crystal & space group & theory & remark & result \\
\hline
orthorhombic Rh$_2$AgSc$_3$Ge$_3$ & Amm2 & r2SCAN+SOC & - & cell volume V (18 atoms) 306.8 Å³ \\
tetragonal ordered Ba$_2$Sb$_{0.5}$P$_{0.5}$ & P4/mmm & HSE & - & unit cell volume (6 atoms) 250.3 Å³; volume per atom 41.72 Å³ \\
tetragonal NbZrSr$_2$O$_6$ & P4/mmm & GGA-PBEsol & - & conventional cell volume 135.4 Å³; number of atoms in the cell 10; volume per atom 13.54 Å³ \\
hexagonal MoHfN$_2$ & P-6m2 & DFT-LDA & - & unit cell volume 41.38 Å³; number of atoms in the cell 4 \\
CdRhCo2C & P4/mmm & rSCAN & doubtful & unit cell volume (5 atoms) 60.85 Å³ \\
tetragonal SnCd$_2$Li$_2$ & P4/mbm & GGA-PBEsol & - & unit-cell volume (Z = 2) 196.8 Å³ \\
tetragonal Al$_3$PSb$_2$ & I-4m2 & SevenNet-0 (machine-learned potential) & - & unit cell volume (12 atoms) 317.7 Å³ \\
orthorhombic ordered ZnSb$_{0.5}$As$_{0.5}$ & P2$_1$2$_1$2$_1$ & r2SCAN+rVV10 & - & cell volume 344.8 Å³; number of atoms in the cell 16 \\